First-principles data

r2SCAN+rVV10 predicts that C12H18N2O3S in P-1, triclinic has a mean Bader charge (C) of 0.13 e, a mean Bader charge (H) of 0.12 e, a mean Bader charge (O) of -1.36 e, a mean Bader charge (N) of -1.39 e and a mean Bader charge (S) of 3.20 e.

r²SCAN predicts that Mg2Ir5SnB2 in P4/mbm has a mean Bader charge (Mg) of 1.67 e, a mean Bader charge (Ir) of -0.90 e, a mean Bader charge (Sn) of 0.87 e and a mean Bader charge (B) of 0.16 e.

r²SCAN gives Ti3RuO8 in Immm, orthorhombic a mean Bader charge (Ti) of 2.38 e, a mean Bader charge (Ru) of 1.93 e and a mean Bader charge (O) of -1.13 e.

r²SCAN gives Ti6Co2Pt in Immm, orthorhombic a mean Bader charge (Ti) of 1.08 e, a mean Bader charge (Co) of -1.86 e and a mean Bader charge (Pt) of -2.78 e.